{"compound": "TaSbO5", "space_group": "P-1", "method": "TASK", "calculated min. direct gap minus Eg (TASK mGGA) [eV]": 0.17}